With r2SCAN+rVV10, we obtain for trigonal CsTlTcCl6 (No. 163) a band center ε_4d − E_VBM of occupied Tc states of -2.87 eV, a n(Cl 3p) per atom summed over filled states of 5.4 and a band center ε_3p − E_VBM of occupied Cl states of -2.11 eV.

With r2SCAN+rVV10, we obtain for tetragonal Ba4Ga4SnSe12 (No. 114) a band center ε_5s − E_VBM of occupied Sn states of -7.94 eV, a n(Sn 5p) per atom summed over filled states of 2.0, a n(Se 4p) per atom summed over filled states of 4.8 and a band center ε_4p − E_VBM of occupied Se states of -1.81 eV.

Calculations on orthorhombic BaAgPuSe3 (No. 63) with r2SCAN+rVV10 yield a band center ε_5f − E_VBM of occupied Pu states of -0.96 eV, a n(Se 4p) per atom summed over filled states of 4.8 and a band center ε_4p − E_VBM of occupied Se states of -2.94 eV.

Calculations on rhombohedral Pb7TeBr12 (No. 148) with r2SCAN+rVV10 yield a band center ε_5p − E_VBM of occupied Te states of -1.23 eV, a n(Br 4p) per atom summed over filled states of 5.4 and a band center ε_4p − E_VBM of occupied Br states of -1.96 eV.